Simulation summary

Task: estimate the HSE result for interstitial O (O_i) in magnesium orthotellurate (Mg3TeO6) (space group R3).
Answer: (+2/+1) defect level above the top of the valence band 0.52 eV, (+2/+1) defect level below the bottom of the conduction band 4.52 eV, (+1/0) defect level above the top of the valence band 1.15 eV, (+1/0) defect level below the bottom of the conduction band 3.88 eV, (0/-1) defect level above the top of the valence band 4.34 eV and (0/-1) defect level below the bottom of the conduction band 0.70 eV

Q: What does r²SCAN give for the (111) Ag2NiF4 surface (space group Pbam)?
A: The surface energy γ is 0.55 J m-2.

Task: estimate the r²SCAN result for α-manganese selenide.
Answer: total magnetic moment per atom 0.00 Bohr magnetons per atom

Q: What does r2SCAN+rVV10 give for a-La20Sc20O60 (at.%) (remark: a learned potential made the glass)?
A: The glass-limit thermal conductivity at room temperature from Cahill's formula is 0.85 W/(m K), the Cahill-Pohl minimum thermal conductivity at high temperature is 0.94 W/(m K), the longitudinal acoustic (LA) sound velocity vLA is 5.05 km/s and the transverse sound velocity is 2.52 km/s.

Q: What does r²SCAN give for Ir2Si (space group Pnma) (at 600 K) (remark: metallic, and in good metals electrons carry most of the heat; by r2SCAN, their part is 16 W/(m K) at 300 K; the lattice part leaves out scattering by electrons, so may be too high)?
A: The lattice component of thermal conductivity (κl) is 2.8 W/(m K), the monoisotopic lattice thermal conductivity is 2.9 W/(m K), the polycrystalline lattice thermal conductivity (100 nm grain size) is 2.4 W/(m K), the thermal diffusivity α (lattice only) is 0.95 mm²/s, the volumetric specific heat at constant volume is 3.01 MJ/(m³ K) and the heat-capacity-weighted phonon–phonon linewidth in per cent of frequency is 3.4.

Task: estimate the WC result for Ag2VPO6 (space group C2/m).
Answer: calculated band-gap energy 1.78 eV

Q: What does r²SCAN give for Ba6Ag2As (space group P21/c)?
A: The energy above the convex hull is 71 meV/atom, the atomization energy per atom is 2.74 eV atom⁻¹ and the volumetric mass density is 4.21 g cm⁻³.

Q: What does r2SCAN+rVV10 give for amorphous Ta32Zr31Hf25Si12 oxide (remark: a learned potential made the glass)?
A: The glass-limit thermal conductivity at room temperature from Cahill's formula is 0.84 W/(m K), the Cahill-Pohl minimum thermal conductivity at high temperature is 0.92 W/(m K), the longitudinal acoustic (LA) sound velocity vLA is 4.46 km/s and the transverse sound velocity is 2.40 km/s.

Task: estimate the optB86b-vdW result for CoAgInSe3 (space group Cm) (remark: not the ground state).
Answer: density of states N(E) averaged over approximately EF ± 0.2 eV 0.306 states/eV per atom, spin polarization around the Fermi energy -44.05 % and maximum spin magnetic moment on a single atom 2.209 μB

Q: What does r²SCAN give for Al2CTe (space group I-42d) (temperature: 300)?
A: The max. principal κL (300 K, BTE, r2SCAN) is 22.69 W/(m K), the isotropic average of the lattice thermal conductivity tensor at room temperature without isotopic disorder (phonon Boltzmann equation, r2SCAN meta-GGA) is 21.86 W/(m K), the four-phonon (4ph) share of scattering among the phonons responsible for heat transport at room temperature from the Peierls–Boltzmann equation in r2SCAN is 3.3 %, the Λ at κ_cum/κL = 0.5 (r2SCAN phonon BTE, 300 K) is 188.0 nm, the aa component of the lattice thermal conductivity tensor at room temperature (BTE with r2SCAN force constants) is 19.52 W/(m K) and the κph(300 K) parallel to b from the Peierls–Boltzmann equation at the r²SCAN level is 19.52 W/(m K).

Q: What does r2SCAN+rVV10 give for ZnSnF6(11-20) (R-3) covered by PdHg(101) (P4/mmm) (remark: this method failed a lab check: work of separation)?
A: The work of separation is 0.360 J m-2.

Task: estimate the HSE result for TiMo5Al2C4 (space group P3m1) (remark: doubtful: it includes the strain energy of another functional's geometry).
Answer: formation energy -0.19 eV atom⁻¹

Q: What does HSE06+D3(BJ) give for C11H17NO3 (space group P1) (at 4 GPa) (remark: doubtful: the cell isn't fully relaxed)?
A: The calculated band-gap energy is 5.75 eV.

Task: estimate the r²SCAN result for Y3Mg3PtCuAg (space group P-6).
Answer: N(EF) with SOC 0.78 per eV per atom

Task: estimate the r2SCAN with spin–orbit coupling result for MgB7 (space group Imma).
Answer: intrinsic electrical conductivity in the a direction divided by the relaxation time at 900 K 0.00048 ×10¹⁸ per Ω m s, b-axis electrical conductivity per relaxation time σ/τ of the undoped material at 900 K 0.00081 ×10¹⁸ per Ω m s and c-axis electrical conductivity per relaxation time σ/τ of the undoped material at 900 K 0.00028 ×10¹⁸ per Ω m s

Q: What does r2SCAN with spin–orbit coupling give for CsHgRhF6 (space group P312)?
A: The SOC-induced split-off energy of the valence band is 0.22 eV, the VB spin splitting is 220 meV and the conduction-band spin splitting Δc is 0.00 meV.

Task: estimate the r2SCAN+DMFT at 600 K with a fixed double counting result for ordered MnHg0.5Cd0.5 (space group Fm-3m) (double counting: fixed, bands: r2scan, kelvin: 600).
Answer: magnetic-ion character at the poorer band edge in DMFT, set to 0 if gapless or if a wide band determines the gap 0.00 % and mean persistent Mn moment (DMFT) 3.55 μB

Q: What does r²SCAN give for Sc4HfN5 (space group I4/m)?
A: The lowest principal value of ρe-ph at room temperature from the r2SCAN functional is 10.66 μΩ·cm, the resistivity ratio of the least conductive to the most conductive direction at the r2SCAN level is 1.05, the phonon-limited resistivity at 77 K from the Ziman formula (r2SCAN) is 0.39 μΩ·cm, the temperature coefficient of the phonon-limited resistivity at room temperature is 0.538 % per K, the Drude relaxation time at room temperature (r2SCAN) is 21.1 fs and the unscreened plasma frequency ωp from the r²SCAN functional is 4.59 eV.

Q: What does r²SCAN give for CaNiH3 (space group Pm-3m)?
A: The EFG Vzz (Ca) is 0.00 ×10²¹ V/m², the EFG Vzz (Ni) is 0.00 ×10²¹ V/m², the EFG Vzz (H) is 0.40 ×10²¹ V/m², the EFG asymmetry parameter η at the H site is 0.00, the H NQCC (absolute value) is 0.028 MHz and the highest ν_NQR(H) is 0.021 MHz.

Task: estimate the r²SCAN result for Sr5Ca2Zn (space group Pbam).
Answer: volume 46.3 Å^3/atom

Task: estimate the r²SCAN result for Sr2MgCu3Ge4 (space group P-4m2).
Answer: reflectivity at 450 nm 37 %, reflectivity at 550 nm 42 %, reflectivity at 633 nm 58 % and reflectivity at 650 nm 60 %

Q: What does r2SCAN+rVV10 give for LaYTe3 (space group Cmcm) (remark: without LO-TO splitting)?
A: The highest optical phonon frequency at Γ is 189 cm-1.

Task: estimate the r2SCAN+rVV10 result for copper(I) dicyanamide (CuC2N3) (space group Cmcm).
Answer: electron DOS effective mass 0.75 m0, conduction band effective density of states Nc at room temperature 1.6e+19 cm^-3, energy separation between the two lowest conduction bands 1.40 eV, mh* 1.3 m0, effective hole mass for density of states calculations 5.8 m0 and effective DOS Nv (T = 300 K) 3.5e+20 cm^-3

Q: What does r2SCAN with HSE06 band edges give for interstitial Be (Be_i) in MgBeSe2 (space group I-42d) (in the growth that favours it most)?
A: The midgap formation energy is 2.02 eV.

Task: estimate the GAM result for Fr2AgBiBr6 (space group Fm-3m).
Answer: mean high-frequency relative permittivity 4.617, directionally averaged long-wavelength refractive index 2.149 and birefringence (ne − no) 0.000

Q: What does HSE06+D3(BJ) give for TiSnS2Te2 (space group P3m1) (on the lattice of ZrSnS2Te2)?
A: The calculated band-gap energy is 0.00 eV.

Task: estimate the r²SCAN result for Sc12ZnIn3 (space group P4/mmm).
Answer: 11 component of the elastic stiffness tensor in Voigt notation 110 GPa, 12 component of the elastic stiffness tensor in Voigt notation 41.7 GPa, 13 component of the elastic stiffness tensor in Voigt notation 42.4 GPa, 33 component of the elastic stiffness tensor in Voigt notation 103 GPa, 44 component of the elastic stiffness tensor in Voigt notation 46.6 GPa and 66 component of the elastic stiffness tensor in Voigt notation 48.6 GPa

Task: estimate the HSE result for Cu3MnTe4 (space group P-43m).
Answer: calculated band-gap energy 0.00 eV

Q: What does the study of a defect in HSE06 (with r2SCAN's lattice and size correction) give for the H interstitial (H_i) in silver metagermanate (Ag2GeO3) (space group P212121)?
A: The HSE06 defect formation energy of interstitial hydrogen in the +1 charge state (Fermi level at the VBM, H2 gas reservoir) is -0.81 eV.

Q: What does r2SCAN+U+rVV10 give for Hg3MnO2F6 (space group P-3m1)?
A: The energy above the convex hull is 22 meV/atom, the volumetric mass density is 7.02 g cm⁻³ and the SOC-corrected formation energy is -1.694 eV atom⁻¹.

Q: What does r²SCAN give for Sc3RuCoGa4 (space group P-6) (-2.4% biaxial strain in the (0001) plane)?
A: The (0001) out-of-plane strain is 3.075 %.

Task: estimate the r²SCAN result for the (103) face of bismuth oxyselenide (Bi2O2Se) (space group I4/mmm) (O termination above Bi, from the bulk band edges).
Answer: E_vac − E_VBM 4.98 eV
Measurements on Bi2O2Se (I4/mmm) find a surface ionisation energy of 5.1 eV (n-type, valence band level).